DFT results

## Y₂Al₂Ge (space group No. 63)
DFT-r2SCAN results
cell volume: 448.4 Å³
number of atoms in the cell: 20

## calcite-type ferric borate
r²SCAN+U+rVV10 results
conventional cell volume (hexagonal axes): 268.2 Å³
number of atoms in the cell: 30

## LuBi₂O₄Cl (space group No. 123)
DFT-PBE results
cell volume (Z = 1): 138.0 Å³

## ordered K₁.₂₅Li₀.₇₅O (space group No. 215)
DFT-HSE06 results
conventional cell volume (12 atoms): 211.1 Å³

## TiAu6 (space group R-3)
DFT-r2SCAN results
cell volume V (hexagonal axes): 360.1 Å³
number of formula units Z: 3

## IrSbTe (space group Pca21)
PET-MAD-S 1.6 (machine-learned potential) results
unit cell volume: 270.4 Å³
number of atoms in the cell: 12

## hafnium dioxide (HfO₂) (space group No. 87)
SevenNet-0 (machine-learned potential) results
remark: doubtful
volume of the unit cell (Z = 8): 353.3 Å³

## cubic perovskite lanthanum orthoferrite
SCAN results
cell volume V (5 atoms): 58.61 Å³

## Zn2ZrS4 (space group Pnnm)
r²SCAN+rVV10 results
volume of the conventional unit cell (42 atoms): 863.9 Å³

## zinc-blende aluminum antimonide
PET-OMAD-S (machine-learned potential) results
volume of the unit cell (Z = 4): 233.2 Å³

## Ti5Zn4Ga (space group P4/mmm)
PET-OMat-S (machine-learned potential) results
unit-cell volume (Z = 1): 155.9 Å³
volume per atom: 15.59 Å³

## GaAlAsSb (space group No. 160)
DFT-PBE results
unit cell volume (hexagonal axes): 651.6 Å³
number of atoms in the cell: 24
volume per atom: 27.15 Å³